HSE predicts that Cl in an interstitial position in amorphous zirconium-oxygen (33.3 at.% Zr and 66.7 at.% O) (remark: this method failed its lab check; a learned potential made the glass) has a σ of ε(+1/0) − E_VBM over sites of 0.52 eV, a σ of ε(0/-1) − E_VBM over sites of 0.36 eV and a σ of ε(+1/-1) − E_VBM over sites of 0.41 eV.